compound & space group & method & unit-cell volume (8 atoms) [Å³] & volume per atom [Å³] \\
\hline
ordered Cd$_{0.75}$Zn$_{0.25}$S$_{0.5}$Te$_{0.5}$ & Pmm2, No. 25 & GGA-PBEsol & 221.3 & 27.66 \\